Calculated properties

cubic vacancy-ordered double perovskite Rb$_2$TeI$_6$ / PET-OMAD-S (machine-learned potential) / unit cell volume 1511 Å³ / number of atoms in the cell 36 / volume per atom 41.97 Å³
Ti$_3$MoCu$_2$ [P4/mmm] / HSE06 / unit cell volume (Z = 1) 89.66 Å³
GeTe [P6$_3$mc] / r²SCAN / unit cell volume 160.8 Å³ / number of formula units Z 2
Sr$_3$In$_3$Ga [C2/m] / r²SCAN / unit cell volume (28 atoms) 896.8 Å³ / volume per atom 32.03 Å³
NaGdO$_2$ [I4$_1$/amd] / SevenNet-l3i5 (machine-learned potential) / unit cell volume 232.8 Å³ / number of formula units Z 4 / volume per atom 14.55 Å³
TaRuSb [F-43m] / r²SCAN / unit cell volume 233.0 Å³ / number of formula units Z 4
Cr$_5$Sn [Cmmm] / SevenNet-l3i5 (machine-learned potential) / unit cell volume 157.3 Å³ / number of formula units Z 2
Ti5Se4 [I4/m] / PBEsol / unit cell volume (18 atoms) 315.3 Å³
TaPt$_2$B [P$\bar{3}$m1] / r²SCAN / unit cell volume (Z = 18) 955.4 Å³
Rb3ReH6 [Fm-3m] / r²SCAN / unit cell volume (40 atoms) 699.5 Å³
Au$_2$CuSn$_3$ [Cmc2$_1$] / PET-OMAD-S (machine-learned potential) / unit cell volume 506.5 Å³ / number of formula units Z 4
Zr$_5$In$_3$ [Cmmm] / PBEsol / unit cell volume 343.7 Å³ / number of formula units Z 2
PtSTe [F$\bar{4}$3m] / TM / unit cell volume 1170 Å³ / number of formula units Z 16
Cd$_2$Nb$_2$O$_7$ [C2/m] / MACE-MPA-0 (machine-learned potential) / unit cell volume 359.5 Å³ / number of formula units Z 2 / volume per atom 16.34 Å³
Pb2Zn3S3Se2 [R3m] / r²SCAN / unit cell volume (hexagonal axes) 777.5 Å³ / number of atoms in the cell 30
Mg$_6$NiCu$_5$ [Immm] / r²SCAN / unit cell volume 358.3 Å³ / number of formula units Z 2